Calculated properties

| crystal | functional | result |
|---|---|---|
| P4_2/mnm CrO2(101)/P6_3mc BeO(10-10) | r2SCAN+rVV10 | shortest interatomic distance across the interface 1.62 Å; interface dipole potential -0.67 eV |
| Pm-3m YbHg(100)/Pca2_1 ZrO2(100) | r2SCAN+rVV10 | shortest interatomic distance across the interface 2.25 Å; interface dipole potential -0.70 eV |
| Fd-3m C(100)/I-4 Cu2ZnSnS4(001) | r2SCAN+rVV10 | shortest interatomic distance across the interface 1.78 Å |
| R-3m PtCoO2(01-12) on P-1 Nb2Se9(010) | r2SCAN+rVV10 | shortest interatomic distance across the interface 2.31 Å; interface dipole potential -0.255 eV |